Computed values

C40 molybdenum disilicide, -1.5% uniaxial strain along [11-20], other dimensions held by PBEsol → median energy of the optical transitions 3.064 eV, energy relative to the unstrained cell 4.354 meV/atom, uniaxial stress, positive in tension -6.944 GPa
lutetium sulfide (Lu2S3) (Pnma), on the lattice of Sb2S3 by r2SCAN+D3(BJ) → median energy of the optical transitions 5.687 eV
cesium magnesium zinc arsenide (CsMgZn3As3) (Pmm2) by HSE06+BSE → median energy of the optical transitions 3.791 eV
CaAgSb (Pnma), +0.5% biaxial strain in the (001) plane by r²SCAN → median energy of the optical transitions 2.919 eV, energy relative to the unstrained cell 0.298 meV/atom, mean in-plane stress, positive in tension 0.417 GPa
BNH5Br (Cmc21), on the lattice of BNH5Cl by rev-vdW-DF2 → median energy of the optical transitions 9.156 eV